Computed values

Pb5SSe3Te (R3m) by PBE0-1/3 => unit cell volume (hexagonal axes) 888.5 Å³, number of formula units Z 3
intermetallic SmPd2Ga2 (I4/mmm, tetragonal) by DFT-r2SCAN => unit cell volume (Z = 2) 186.3 Å³
AuCu$_5$Cl$_6$ (P3m1) by DFT (LDA) => unit cell volume 224.0 Å³, number of formula units Z 1
Pt$_3$Cd$_7$ (R3) by DFT-r2SCAN => unit cell volume (hexagonal axes) 654.6 Å³, number of formula units Z 3, volume per atom 21.82 Å³
ordered Mg$_{0.5}$Zn$_{0.5}$S$_{0.75}$Te$_{0.25}$ (P3m1) by DFT-r2SCAN => unit cell volume 187.2 Å³, number of atoms in the cell 8
Nb$_6$IrAl (Pm$\bar{3}$) by DFT-r2SCAN => unit cell volume (8 atoms) 137.4 Å³
rock-salt lead(II) selenide by PET-OMATPES (a learned potential that was trained on r2SCAN), at its own relaxed structure and not DFT's => unit cell volume (8 atoms) 235.9 Å³
Cd$_3$Mg$_3$S$_2$Se$_4$ (P3m1) by DFT-r2SCAN => unit cell volume (12 atoms) 316.0 Å³
CdHgZn$_2$S$_4$ (Cm) by Stillinger-Weber (force field) => unit cell volume 356.2 Å³, number of formula units Z 2
CaPtSn$_2$Si (I4mm) by PET-OMat-S (machine-learned potential) => unit cell volume 232.0 Å³, number of formula units Z 2, volume per atom 23.20 Å³
Pb2Sn2SeS2Te (Cm) by HISS => unit cell volume 457.9 Å³, number of formula units Z 2
ScAgTe$_2$ (P3m1) by PET-OMat-S (machine-learned potential) => unit cell volume 118.6 Å³, number of atoms in the cell 4
Ca2BiCl (R-3m) by DFT-r2SCAN => unit cell volume (hexagonal axes) 372.2 Å³, number of atoms in the cell 12, volume per atom 31.01 Å³
α-lead monoxide (P4/nmm) by r2SCAN+rVV10 => unit cell volume (Z = 2) 79.32 Å³
strontium trisulfide (SrS$_3$) (Aea2) by PET-MAD-S 1.6 (machine-learned potential) => unit cell volume (Z = 4) 403.0 Å³
Sc2AlSi2 (P4/mbm) by DFT-r2SCAN => unit cell volume (Z = 2) 173.1 Å³
ε-Cu$_3$Sn (Pmmn) by DFT-PBEsol => unit cell volume 110.7 Å³, number of atoms in the cell 8
B3As2Bi (P3m1) by SevenNet-l3i5 (machine-learned potential) => unit cell volume (6 atoms) 96.48 Å³, volume per atom 16.08 Å³
Nb$_5$VC$_6$ (P$\bar{3}$m1) by PET-OMat-S (machine-learned potential) => unit cell volume (Z = 1) 132.5 Å³, volume per atom 11.04 Å³
Li4NpO5 (I4/m) by DFT-r2SCAN => unit cell volume (Z = 2) 195.6 Å³
Sc2S3 (Pnma) by DFT-r2SCAN => unit cell volume (Z = 4) 367.4 Å³
AlB2-type yttrium diboride by vdW-DF-cx => unit cell volume (3 atoms) 35.88 Å³, volume per atom 11.96 Å³
Al(CO$_3$)(OH) (Cc) by DFT-HSE06 => unit cell volume 296.5 Å³, number of formula units Z 4
Ta$_4$Tc (I4/m) by DFT-r2SCAN => unit cell volume (10 atoms) 171.8 Å³
iron thiophosphate (FePS$_3$) (C2/m) by r2SCAN+rVV10 => unit cell volume (20 atoms) 386.2 Å³
Mg5TaO6 (C2/m) by PET-OMat-S (machine-learned potential) => unit cell volume (Z = 2) 246.7 Å³, volume per atom 10.28 Å³
Na2BaPt (Cmcm) by DFT-r2SCAN => unit cell volume (16 atoms) 551.5 Å³, volume per atom 34.47 Å³
silicon dioxide (SiO$_2$) (Ibam) by DFT-PBEsol => unit cell volume (36 atoms) 481.6 Å³, volume per atom 13.38 Å³
carbon ditelluride (CTe$_2$) (P6$_3$/mmc) by rVV10 => unit cell volume 132.4 Å³, number of atoms in the cell 6, volume per atom 22.07 Å³
ZrSnGe (P4/nmm) by r2SCAN+rVV10 => unit cell volume (6 atoms) 127.3 Å³, volume per atom 21.21 Å³
tellurium (Te) (C2/c) by rev-vdW-DF2 => unit cell volume 2370 Å³, number of atoms in the cell 64
CaNi4Si2 (P42/mnm) by MACE-MPA-0 (machine-learned potential) => unit cell volume 190.2 Å³, number of atoms in the cell 14